Within DFT-LDA, Ni2Si (dinickel silicide) (Fm-3m) is found to have a unit cell volume of 140.7 Å³ and a number of formula units Z of 4.
Ca1 Te2 (Pa-3) was studied in DFT (PBEsol), where its cell volume equals 415.8 Å³ and its number of atoms in the cell equals 12.
Fe1 O7 Rb1 Ta2 (Pmc2_1) was studied in PBE+U, where its unit cell volume equals 304.5 Å³ and its number of formula units Z equals 2.
Within optB88-vdW, Au1 Ga1 Zr1 (P6_3/mmc) is found to have a cell volume V of 110.3 Å³ and a number of formula units Z of 2.
Ga1 In1 Te3 (C2/m) was studied in DFT (PBEsol), where its cell volume V equals 611.2 Å³, its number of formula units Z equals 4 and its volume per atom equals 30.56 Å³.
Within LAK, B2 C1 Se1 (I-42d) is found to have a conventional cell volume of 160.2 Å³ and a number of formula units Z of 4.
Within DFT (PBEsol), C6 Pd1 (P6/mmm) is found to have a cell volume (Z = 1) of 66.03 Å³.
Within PET-MAD-S 1.6 (machine-learned potential), Hg2PH (R3m) is found to have a unit cell volume (hexagonal axes) of 246.0 Å³ and a number of atoms in the cell of 12.
In1 Pt2 Sc1 (Fm-3m) was studied in MS2, where its unit cell volume equals 277.0 Å³ and its number of formula units Z equals 4.
Fe1 La2 O6 Ti1 (Amm2) was studied in MACE-MPA-0 (machine-learned potential), where its unit-cell volume equals 416.2 Å³ and its number of atoms in the cell equals 20.
Ba1 Pd1 Sr3 (Cmc2_1) was studied in PET-MAD-S 1.6 (machine-learned potential), where its unit-cell volume (Z = 4) equals 951.5 Å³ and its volume per atom equals 47.57 Å³.
Within r2SCAN meta-GGA, Pd4Cu3 (R-3m) is found to have a conventional cell volume (hexagonal axes) of 287.7 Å³, a number of atoms in the cell of 21 and a volume per atom of 13.70 Å³.
Within HSE06+D3, Cu1 I4 Mo1 (Pmc2_1) is found to have a volume of the unit cell (Z = 2) of 375.2 Å³.
B2 YZn (Pm-3m) was studied in PW91, where its conventional cell volume equals 45.51 Å³ and its number of formula units Z equals 1.
Within r2SCAN+D3(BJ), N3 Nb2 Ti1 (Immm) is found to have a unit cell volume of 122.4 Å³ and a number of atoms in the cell of 12.
Within PET-OMat-S (machine-learned potential), Ga3FeO6 (R3) is found to have a volume of the unit cell (hexagonal axes) of 306.2 Å³, a number of formula units Z of 3 and a volume per atom of 10.21 Å³.